Computed values

* Mg2TaCo5B2 [P4/mbm]: r2SCAN E_hull 109 meV atom⁻¹, cohesive energy E_c 4.88 eV atom⁻¹, density of states at the Fermi level 0.29 per eV per atom, Sommerfeld constant without mass enhancement 6.8 mJ/(mol K²), density 8.14 g cm⁻³, formation enthalpy with spin-orbit coupling -0.146 eV atom⁻¹
* SnLa5Ge2 [I4/mcm, no. 140]: r2SCAN E_hull 14 meV atom⁻¹, cohesive energy E_c 4.68 eV atom⁻¹, density of states at the Fermi level 0.86 per eV per atom, Sommerfeld constant without mass enhancement 16.16 mJ/(mol K²), density 6.30 g cm⁻³, formation enthalpy with spin-orbit coupling -0.848 eV atom⁻¹
* NiPd [R-3m, no. 166]: PBEsol+DMFT electronic specific-heat coefficient γ 37.82 mJ/(mol K²)
* BaYSn [P4/nmm]: r2SCAN E_hull 25 meV atom⁻¹, cohesive energy E_c 3.88 eV atom⁻¹, density of states at the Fermi level 0.11 per eV per atom, Sommerfeld constant without mass enhancement 0.81 mJ/(mol K²), density 5.06 g cm⁻³, formation enthalpy with spin-orbit coupling -0.746 eV atom⁻¹
* AgPtMg2 [P4/mmm, no. 123]: r2SCAN E_hull 26 meV atom⁻¹, cohesive energy E_c 3.55 eV atom⁻¹, density of states at the Fermi level 0.36 per eV per atom, Sommerfeld constant without mass enhancement 3.40 mJ/(mol K²), density 8.70 g cm⁻³, formation enthalpy with spin-orbit coupling -0.536 eV atom⁻¹
* Co2HfSi2 [I4/mmm, no. 139]: r2SCAN E_hull 0.0 meV atom⁻¹, cohesive energy E_c 5.72 eV atom⁻¹, density of states at the Fermi level 0.40 per eV per atom, Sommerfeld constant without mass enhancement 4.75 mJ/(mol K²), density 8.96 g cm⁻³, formation enthalpy with spin-orbit coupling -0.687 eV atom⁻¹
* SrBaSb2 [Cm, no. 8]: r2SCAN+rVV10 E_hull 86 meV atom⁻¹, cohesive energy E_c 3.56 eV atom⁻¹, density of states at the Fermi level 0.12 per eV per atom, Sommerfeld constant without mass enhancement 1.16 mJ/(mol K²), density 5.23 g cm⁻³, formation enthalpy with spin-orbit coupling -1.120 eV atom⁻¹
* AlRh2Hf2 [Immm, no. 71]: r2SCAN E_hull 79 meV atom⁻¹, cohesive energy E_c 6.29 eV atom⁻¹, density of states at the Fermi level 0.69 per eV per atom, Sommerfeld constant without mass enhancement 8.15 mJ/(mol K²), density 11.23 g cm⁻³, formation enthalpy with spin-orbit coupling -0.849 eV atom⁻¹
* Al3Pt4Hf [R-3m, no. 166]: r2SCAN E_hull 107 meV atom⁻¹, cohesive energy E_c 6.05 eV atom⁻¹, density of states at the Fermi level 0.31 per eV per atom, Sommerfeld constant without mass enhancement 5.84 mJ/(mol K²), density 13.82 g cm⁻³, formation enthalpy with spin-orbit coupling -1.042 eV atom⁻¹
* Ag2ZrHf, (110) slab, about 7 Å thick, with titanium in place of the outermost zirconium: PBEsol+DMFT electronic specific-heat coefficient γ 20.516 mJ/(mol K²)
* RuCo3 [P6_3/mmc, no. 194]: r2SCAN E_hull 173 meV atom⁻¹, cohesive energy E_c 4.95 eV atom⁻¹, density of states at the Fermi level 1.08 per eV per atom, Sommerfeld constant without mass enhancement 10.16 mJ/(mol K²), density 9.92 g cm⁻³
* CaCuSi4O10 [P4/ncc]: r2SCAN heat capacity at constant volume (50 K) 38 J/(mol K), heat capacity at constant volume (100 K) 101 J/(mol K), heat capacity at constant volume (200 K) 197 J/(mol K), heat capacity at constant volume (298 K) 258 J/(mol K), heat capacity at constant volume (600 K) 342 J/(mol K), heat capacity at constant volume (1000 K) 376 J/(mol K)
* ZnCuNiTi [F-43m, no. 216]: r2SCAN E_hull 19 meV atom⁻¹, cohesive energy E_c 3.96 eV atom⁻¹, density of states at the Fermi level 0.78 per eV per atom, Sommerfeld constant without mass enhancement 7.36 mJ/(mol K²), density 7.71 g cm⁻³
* A15 SnMo3 [Pm-3n, no. 223]: PBEsol+DMFT electronic specific-heat coefficient γ 6.380 mJ/(mol K²)
* τ-Al3Ni20B6: r2SCAN E_hull 0.0 meV atom⁻¹, cohesive energy E_c 5.26 eV atom⁻¹, density of states at the Fermi level 0.44 per eV per atom, Sommerfeld constant without mass enhancement 30.2 mJ/(mol K²), density 7.84 g cm⁻³
* Mn6SrAs4 [P-6m2, no. 187]: r2SCAN E_hull 120 meV atom⁻¹, cohesive energy E_c 3.47 eV atom⁻¹, density of states at the Fermi level 0.10 per eV per atom, Sommerfeld constant without mass enhancement 2.6 mJ/(mol K²), density 6.05 g cm⁻³
* FeCeCsSe3 [Cmcm, no. 63]: r2SCAN+rVV10 E_hull 43 meV atom⁻¹, cohesive energy E_c 4.49 eV atom⁻¹, density of states at the Fermi level 0.19 per eV per atom, Sommerfeld constant without mass enhancement 2.76 mJ/(mol K²), density 5.05 g cm⁻³
* Sc3Pd4Zn2 [C2/m]: r2SCAN E_hull 34 meV atom⁻¹, cohesive energy E_c 4.27 eV atom⁻¹, density of states at the Fermi level 0.46 per eV per atom, Sommerfeld constant without mass enhancement 9.81 mJ/(mol K²), density 7.58 g cm⁻³
* In3Ni2Mg4 [C2/m, no. 12]: r2SCAN E_hull 25 meV atom⁻¹, cohesive energy E_c 2.76 eV atom⁻¹, density of states at the Fermi level 0.29 per eV per atom, Sommerfeld constant without mass enhancement 6.12 mJ/(mol K²), density 5.41 g cm⁻³
* Al2TiO5 [P-1]: a learned potential, harmonic, at constant volume, without any electrons' part, on a structure that the potential relaxed and DFT didn't harmonic heat capacity at 298 K by a learned potential 132.0 J/(mol K) [experiment: Al2TiO5 (Cmcm): heat capacity 130 J/(mol K) (ceramic, 298 K)]
* Sc2HfRu2 [P-3m1]: PBEsol+DMFT electronic specific-heat coefficient γ 7.075 mJ/(mol K²)
* Ga5CuMo2 [P-4m2, no. 115]: r2SCAN E_hull 4 meV atom⁻¹, cohesive energy E_c 3.86 eV atom⁻¹, density of states at the Fermi level 0.12 per eV per atom, Sommerfeld constant without mass enhancement 2.24 mJ/(mol K²), density 8.67 g cm⁻³
* Nd2O2(CN2) [P-3m1]: r2SCAN vibrational entropy at 50 K 9.8 J/(mol K), vibrational entropy at 100 K 37.8 J/(mol K), vibrational entropy at 200 K 96.6 J/(mol K), vibrational entropy at 298 K 143.5 J/(mol K), vibrational entropy at 600 K 243.6 J/(mol K), vibrational entropy at 1000 K 325.5 J/(mol K)
* Sn2RhBa2 [C2/m, no. 12]: r2SCAN E_hull 73 meV atom⁻¹, cohesive energy E_c 3.88 eV atom⁻¹, density of states at the Fermi level 0.50 per eV per atom, Sommerfeld constant without mass enhancement 5.85 mJ/(mol K²), density 6.38 g cm⁻³, formation enthalpy with spin-orbit coupling -0.672 eV atom⁻¹
* LaRhGeN [P4/nmm]: r2SCAN E_hull 0.0 meV atom⁻¹, cohesive energy E_c 5.62 eV atom⁻¹, density of states at the Fermi level 0.33 per eV per atom, Sommerfeld constant without mass enhancement 3.16 mJ/(mol K²), density 7.88 g cm⁻³
* Ru2HfSi [Fm-3m, no. 225]: PBEsol minimum optical phonon frequency ω_min at the Γ point (imaginary modes negative) 195.2 1/cm, average linear thermal expansion coefficient at 300 K 6.792 ×10⁻⁶ K⁻¹, Gruneisen gamma at 300 K 1.925, C_p at 300 K 92.68 J/(mol K), S at 298.15 K 111.44 J/(mol K)
* AuAlTe [C2/m]: r2SCAN+rVV10 heat capacity at constant volume (50 K) 30.9 J/(mol K), heat capacity at constant volume (100 K) 50.1 J/(mol K), heat capacity at constant volume (200 K) 65.4 J/(mol K), heat capacity at constant volume (298 K) 69.9 J/(mol K), heat capacity at constant volume (600 K) 73.5 J/(mol K), heat capacity at constant volume (1000 K) 74.4 J/(mol K)
* Pt3Pd2Ni [C2/c, no. 15]: r2SCAN E_hull 44 meV atom⁻¹, cohesive energy E_c 5.03 eV atom⁻¹, density of states at the Fermi level 1.08 per eV per atom, Sommerfeld constant without mass enhancement 15.30 mJ/(mol K²), density 16.25 g cm⁻³, formation enthalpy with spin-orbit coupling -0.046 eV atom⁻¹
* AlNb2N [P6_3/mmc, no. 194]: PBEsol+DMFT electronic specific-heat coefficient γ 2.692 mJ/(mol K²)
* Pt2AlSi [P4mm]: r2SCAN E_hull 102 meV atom⁻¹, cohesive energy E_c 5.72 eV atom⁻¹, density of states at the Fermi level 0.31 per eV per atom, Sommerfeld constant without mass enhancement 2.96 mJ/(mol K²), density 12.54 g cm⁻³, formation enthalpy with spin-orbit coupling -0.777 eV atom⁻¹
* Y3ScSb2 [Immm]: r2SCAN+rVV10 E_hull 32 meV atom⁻¹, cohesive energy E_c 4.79 eV atom⁻¹, density of states at the Fermi level 0.89 per eV per atom, Sommerfeld constant without mass enhancement 12.66 mJ/(mol K²), density 5.73 g cm⁻³, formation enthalpy with spin-orbit coupling -0.979 eV atom⁻¹
* Nb5Ge3 [I4/mcm]: r2SCAN heat capacity at constant volume (50 K) 36.8 J/(mol K), heat capacity at constant volume (100 K) 111.2 J/(mol K), heat capacity at constant volume (200 K) 168.8 J/(mol K), heat capacity at constant volume (298 K) 184.8 J/(mol K), heat capacity at constant volume (600 K) 196.0 J/(mol K), heat capacity at constant volume (1000 K) 198.4 J/(mol K)